Formula, Symmetry, Theory, Minimum optical phonon frequency ω_min at the Γ point (imaginary modes negative) [cm⁻¹]
Ta2Mn, I4/mmm, DFT-PBEsol, 151.5
Pt6Te3Se, R3, DFT-PBEsol, 46.76